| compound | symmetry | functional | number of electrons in occupied 5d states per La atom | La 5d-band center vs. E_F (occupied states) [eV] | number of electrons in occupied 4f states per La atom | La 4f-band center vs. E_F (occupied states) [eV] | number of electrons in occupied 5s states per Sn atom | Sn 5s-band center vs. E_F (occupied states) [eV] |
|---|---|---|---|---|---|---|---|---|
| CaLa2SnO | P4/mmm | r2SCAN+rVV10 | 2.2 | -2.23 | 0.2 | -2.35 | 1.4 | -7.44 |